[r²SCAN + spin-orbit coupling] C₁₂H₈FeN₁₀ (C2/m, monoclinic), electron transport (remark: The undoped crystal's own electrons and holes change the coefficient by 10 μV/K or more up to 10¹⁸ per cm³ at 900 K, and the second set's often at heavier doping and lower temperature too. Those values hang on the gap, and on giving electrons and holes the same relaxation time. r2SCAN usually makes a gap too narrow. HSE06 gives these bands a gap of 2.90 eV; The electrons are so heavy that they may hop rather than move in bands, which the calculation assumes): Seebeck coefficient S at T = 600 K and doping concentration 1e+18 cm⁻³ = -745 μV K⁻¹, Seebeck coefficient S at T = 600 K and doping concentration 1e+19 cm⁻³ = -547 μV K⁻¹, Seebeck coefficient S at T = 600 K and doping concentration 1e+20 cm⁻³ = -348 μV K⁻¹, Seebeck coefficient S at T = 600 K and doping concentration 1e+21 cm⁻³ = -143 μV K⁻¹
[r²SCAN + spin-orbit coupling] barium yttrium gallium telluride Ba₂YGaTe₅ (Cmc2₁, orthorhombic) (remark: The undoped crystal's own electrons and holes change the coefficient by 10 μV/K or more up to 10¹⁸ per cm³ at 600 K and up to 10¹⁹ at 900 K, and the second set's often at heavier doping and lower temperature too. Those values, of which some even have their sign reversed, hang on the gap, and on giving electrons and holes the same relaxation time. r2SCAN usually makes a gap too narrow. HSE06 gives these bands a gap of 0.82 eV): intrinsic carrier concentration at 300 K = 4.8e+14 per cm³, intrinsic carrier concentration at 600 K = 2.1e+17 per cm³, intrinsic carrier concentration at 900 K = 2.3e+18 per cm³
[r²SCAN+rVV10 with HSE06 band edges] gallium selenide GaSe₂ (P1, triclinic), O(Se), site 1a at 0.84 0.42 0.97: ZPL for capture of a valence-band hole (initial charge state -1) = 1.23 eV, relaxation energy E_rel (hole capture, initial charge -1) = 0.38 eV, average phonon energy for hole capture in charge state -1 = 23 meV, HR factor S, lower limit (h⁺ capture, charge state -1) = 16.7, classical hole capture barrier (q = -1) = 0.47 eV, vertical emission energy for radiative hole capture by the -1 state = 0.85 eV
[DFT-r2SCAN] barium magnesium fluoride Ba₂MgF₆ (I4/mmm, tetragonal): electron Fröhlich coupling constant = 5.34, Eb (electron polaron) = 225 meV, electron polaron effective mass = 3.3 mₑ, average longitudinal optical (LO) phonon energy = 39 meV
[r²SCAN + spin-orbit coupling] calcium cadmium arsenide Ca₂CdAs₂ (Cmc2₁, orthorhombic), p-type carriers: Seebeck coefficient S at T = 300 K and doping concentration 1e+18 cm⁻³ = 421 μV K⁻¹, Seebeck coefficient S at T = 300 K and doping concentration 1e+19 cm⁻³ = 237 μV K⁻¹, Seebeck coefficient S at T = 300 K and doping concentration 1e+20 cm⁻³ = 102 μV K⁻¹, Seebeck coefficient S at T = 300 K and doping concentration 1e+21 cm⁻³ = 44 μV K⁻¹
[TM] intermetallic Ta₂WTi (F-43m, cubic): average DOS within approximately ±0.2 eV of the Fermi level = 1.410 states/eV per atom, Fermi-surface average of vF = 4.737 10⁵ m/s
[r²SCAN+rVV10] copper manganese telluride CuMnTe₄ (P2₁/c, monoclinic): plasma energy ħω_p = 2.48 eV, rms electron group velocity at EF = 4.25 ×10⁵ m/s, resistivity–mean free path product (ρλ) = 36.1 ×10⁻¹⁶ Ω m², minimum plasma frequency = 2.29 eV, ωp,max = 2.58 eV, ρ × λ (best axis) = 33.8 ×10⁻¹⁶ Ω m²
[DFT-r2SCAN] TaNb2Rh (P42/mmc): plasma energy ħω_p = 3.75 eV, rms electron group velocity at EF = 4.36 ×10⁵ m/s, resistivity–mean free path product (ρλ) = 15.9 ×10⁻¹⁶ Ω m², minimum plasma frequency = 3.73 eV, ωp,max = 3.76 eV, ρ × λ (best axis) = 15.4 ×10⁻¹⁶ Ω m²
[DFT-r2SCAN] intermetallic Ba₄PdIn (C2/c, monoclinic): In 5p PDOS per atom integrated over occupied states = 3.5, barycentre of the filled part of the In 5p band referenced to the Fermi energy = -0.77 eV
[DFT-r2SCAN] potassium osmium fluoride K₂OsF₆ (P-3m1, trigonal): cohesive energy Ec including the spin-orbit interaction = 4.16 eV atom⁻¹
[DFT-r2SCAN] strontium nickel silver arsenide Sr₂Ni₃AgAs₄ (P-4m2, tetragonal): ħω_p (intraband, unscreened) = 3.76 eV, minimum unscreened plasma energy over polarizations = 2.96 eV, position of the lowest plasmon resonance = 15.00 eV, plasmonic figure of merit −ε′/ε″ at 633 nm = 0.70, solar absorptivity of the opaque material = 44 %, T_vis of a 10 nm film = 59 %
[DFT-r2SCAN] KPd2Pb2 (C2/m): ΔEf = -0.32 eV atom⁻¹
[r²SCAN+rVV10] hexagonal WB₂(10-12)/cubic VN(100) junction: work of interfacial separation = 2.59 J m⁻², shortest interatomic distance across the interface = 1.98 Å, contact potential = 0.993 eV
[r²SCAN+rVV10] Ca₄PCl₅ (C2/m, monoclinic): volume = 26.8 Å³ per atom
[DFT-r2SCAN] intermetallic Ta₂RuPd (P4/mmm, tetragonal): average Bader charge of Ta = 1.03 e, average Bader charge of Ru = -1.12 e, average Bader charge of Pd = -0.94 e
[B3LYP] ordered Mg₀.₆Zn₀.₄O (I4/mmm, tetragonal), +1.8% shear strain between [001] and [100]: calculated Eg = 4.43 eV
[DFT-HSE06] La2ScAlO6 (P21/c), Zr on La's site: (1+/0) defect level above the top of the valence band = 4.98 eV, donor ionization energy (1+/0) = 0.93 eV, acceptor ionization energy (0/1-) = 5.23 eV, (0/1-) defect level below the bottom of the conduction band = 0.67 eV, (1-/2-) defect level above the top of the valence band = 5.84 eV, (1-/2-) defect level below the bottom of the conduction band = 0.07 eV
[r²SCAN + spin-orbit coupling] silver manganese selenide Ag₄MnSe₄ (I-42m, tetragonal): magnetocrystalline anisotropy constant = -0.92 MJ/m³, anisotropy energy E_ani = -1.2 meV per magnetic atom, spin magnetisation = 0.18 T
[DFT-r2SCAN] Ga₂AlBN₄ (P-42m, tetragonal), +1.5% shear strain between [100] and [001]: energy difference ΔE with respect to the unstrained lattice = 1.351 meV per atom, τ_shear = 2.977 GPa
[DFT-r2SCAN] TlMo3Se3 (P63/m): CIELAB lightness L* = 72, color coordinate a* = -4, b* (CIELAB color) = 0.00, colour coordinate C* (CIELAB) = 4
[HSE06 + spin-orbit coupling] bismuth tantalum oxide BiTa₃O₉ (P2₁/m, monoclinic), p-type carriers: Seebeck coefficient S at T = 300 K and doping concentration 1e+18 cm⁻³ = 638 μV K⁻¹, Seebeck coefficient S at T = 300 K and doping concentration 1e+19 cm⁻³ = 441 μV K⁻¹, Seebeck coefficient S at T = 300 K and doping concentration 1e+20 cm⁻³ = 247 μV K⁻¹, Seebeck coefficient S at T = 300 K and doping concentration 1e+21 cm⁻³ = 85 μV K⁻¹
[DFT-r2SCAN] V₄GaPN₂ (P-6m2, hexagonal): plasma energy ħω_p = 2.89 eV, rms electron group velocity at EF = 2.39 ×10⁵ m/s, resistivity–mean free path product (ρλ) = 15.6 ×10⁻¹⁶ Ω m², minimum plasma frequency = 1.56 eV, ωp,max = 3.36 eV, ρ × λ (best axis) = 11.6 ×10⁻¹⁶ Ω m²
[r²SCAN + spin-orbit coupling] CdAl₄As₄S (R3m, rhombohedral), p-type carriers: maximum PF/τ at 300 K = 3.7 ×10¹⁰ W/(m K² s), maximum PF/τ at 900 K = 30 ×10¹⁰ W/(m K² s)
[r²SCAN+rVV10 with HSE06 band edges] calcium bismuth fluoride Ca₂BiF (P2₁/c, monoclinic), Sm(Ca), site 4e at 0.36 0.51 0.22, in the growth that favours it most: defect formation energy ΔHD,q (q = +1, EF = EV) = -0.43 eV, defect formation energy ΔHD,q (q = 0, EF = EV) = 1.01 eV, defect formation energy ΔHD,q (q = -1, EF = EV) = 2.59 eV, defect formation energy ΔHD,q (q = -2, EF = EV) = 4.53 eV
[a dielectric-dependent hybrid + spin-orbit coupling] Na₀.₅K₀.₅TaO₃–LaSc₀.₂₅Al₀.₇₅O₃ heterointerface (substrate: SrTiO₃(001)) (remark: this method failed a lab check: barrier for electrons): CBO (LaSc0.25Al0.75O3 relative to Na0.5K0.5TaO3) = 2.300 eV
[HSE06 + spin-orbit coupling] rubidium silver sulfide RbAg₃S₂ (C2/m, monoclinic), electron transport: Seebeck coefficient S at T = 900 K and doping concentration 1e+19 cm⁻³ = -285 μV K⁻¹, Seebeck coefficient S at T = 900 K and doping concentration 1e+20 cm⁻³ = -120 μV K⁻¹
[DFT-r2SCAN] rubidium thallium bismuth fluoride Rb₂TlBiF₆ (P2₁/c, monoclinic): average Bader charge of Rb = 0.91 e, average Bader charge of Tl = 0.87 e, average Bader charge of Bi = 2.20 e, average Bader charge of F = -0.82 e
[HSE06 + spin-orbit coupling] barium magnesium silicide BaMg₂Si₂ (I4/mmm, tetragonal), electron transport: Seebeck coefficient S at T = 600 K and doping concentration 1e+18 cm⁻³ = 8 μV K⁻¹, Seebeck coefficient S at T = 600 K and doping concentration 1e+19 cm⁻³ = 8 μV K⁻¹, Seebeck coefficient S at T = 600 K and doping concentration 1e+20 cm⁻³ = 5 μV K⁻¹, Seebeck coefficient S at T = 600 K and doping concentration 1e+21 cm⁻³ = -37 μV K⁻¹
[r²SCAN+rVV10] indium tin telluride InSn₄Te₅ (Immm, orthorhombic): In 5s PDOS per atom integrated over occupied states = 1.5, barycentre of the filled part of the In 5s band referenced to the Fermi energy = -4.51 eV, In 5p PDOS per atom integrated over occupied states = 1.5, Sn 5s PDOS per atom integrated over occupied states = 1.9, barycentre of the filled part of the Sn 5s band referenced to the Fermi energy = -6.39 eV, Sn 5p PDOS per atom integrated over occupied states = 2.0
[r²SCAN with HSE06 band edges] Pb4Zr3TiO12 (P1), Zr vacancy, site 1a at 0.14 0.69 0.37, in the growth that favours it most: defect formation energy ΔHD,q (q = +1, EF = EV) = 3.80 eV, defect formation energy ΔHD,q (q = 0, EF = EV) = 4.67 eV, defect formation energy ΔHD,q (q = -1, EF = EV) = 5.37 eV, defect formation energy ΔHD,q (q = -4, EF = EV) = 7.88 eV
[DFT-r2SCAN] cerium cobalt boride Ce₃Co₁₁B₄ (P6/mmm, hexagonal): convex hull distance ΔE_hull = 14 meV per atom, energy of cohesion = 5.20 eV atom⁻¹, density = 8.61 g cm⁻³
[DFT-r2SCAN] In₇RhGeO₈ (F-43m, cubic): maximum phonon frequency = 712 1/cm, centroid of the phonon DOS = 279 1/cm, equivalent Debye temperature for the first phonon frequency moment = 535 K, widest gap in the phonon density of states = 159 1/cm, zero-point vibrational energy (ZPVE) = 51.9 meV per atom, specific heat at constant volume at 298 K = 0.320 J/g·K